At the PBE level, Zr₄CN₃ [Pm3̄m] (remark: doubtful: it includes the strain energy of another functional's geometry) shows an energy of mixing from ZrC and ZrN in the Fm-3m structure of -36.04 meV/atom.